{"compound": "CuF3Rb", "space_group": "I4/mcm", "method": "r²SCAN", "density [g/cm^3]": 4.81, "signed distance to the hull of all other phases (positive above) [meV per atom]": -47, "cohesive energy per atom [eV atom⁻¹]": 3.84}
{"compound": "AgCl3", "space_group": "C2", "method": "GGA-PBE", "density [g/cm^3]": 2.84, "signed distance to the hull of all other phases (positive above) [meV per atom]": 31, "cohesive energy per atom [eV atom⁻¹]": 1.96}